Computed values

| Formula | Space group | Functional | Result |
|---|---|---|---|
| BaSrTiSeS3 | #4 | MACE-MPA-0 (machine-learned potential) | unit cell volume 408.3 Å³; number of atoms in the cell 14; volume per atom 29.16 Å³ |
| ordered Cs0.5Rb0.5I | #123 | LDA | unit cell volume 194.4 Å³; number of atoms in the cell 4; volume per atom 48.59 Å³ |
| Mo3Si2 | #127 | PET-MAD-S 1.6 (machine-learned potential) | cell volume V (10 atoms) 142.1 Å³ |
| SiC | Imm2 | GFN1-xTB (tight binding) | cell volume V 230.9 Å³; number of atoms in the cell 20 |